r2SCAN+rVV10 with HSE06 band edges predicts that the PbSe(100)/tetragonal GeO₂(100) interface has a VBO (film − the substrate) of 4.10 eV.

hybrid DFT (HSE06) predicts that the CuBr(100)/InGaP₂(001) [zincblende (100)] interface, coincidence cell 4 (remark: not checked against measurements) has a VBO (film − the substrate) of 0.52 eV and a CBO (film − the substrate) of 0.91 eV.

r2SCAN+rVV10 with HSE06 band edges predicts that I41/a CaWO4(001) on Fm-3m BaTe(100) has a VBO (film − the substrate) of -3.90 eV and a CBO (film − the substrate) of -0.365 eV.

r2SCAN+rVV10 with HSE06 band edges gives the Si(111)/GaPO₄(0001) interface a VBO (film − the substrate) of 5.09 eV and a CBO (film − the substrate) of -0.506 eV.

r2SCAN+rVV10 with HSE06 band edges gives the SrN₂O₆(100)/InPO₄(011) interface a VBO (film − the substrate) of -0.75 eV and a CBO (film − the substrate) of 0.50 eV.

r2SCAN+rVV10 with HSE06 band edges gives the NaBr(100)/cubic GaN(110) interface a VBO (film − the substrate) of -0.79 eV and a CBO (film − the substrate) of 1.54 eV.

r2SCAN+rVV10 with HSE06 band edges predicts that Cmc21 Si2N2O(110) on Ia-3 In2O3(100) has a VBO (film − the substrate) of 1.37 eV and a CBO (film − the substrate) of 5.41 eV.

r2SCAN+rVV10 with HSE06 band edges predicts that F-43m ZnS(110) on Pa-3 MgSe2(110) has a VBO (film − the substrate) of -0.51 eV and a CBO (film − the substrate) of 0.23 eV.